Computed values

compound; symmetry; functional; result
tetragonal HgCdS₂; I4̄2d, no. 122; r²SCAN+rVV10; "density 6.20 g/cm³; energy above competing phases 26 meV/atom; cohesive energy 2.53 eV/atom"
orthorhombic Sr₃AlAs₃; Cmce, no. 64; r²SCAN+rVV10; "field gradient Vzz (Al) -0.68 ×10²¹ V/m²; field gradient's asymmetry (Al) 0.80; quadrupole coupling size (Al) 2.43 MHz; highest NQR line (Al) 0.663 MHz"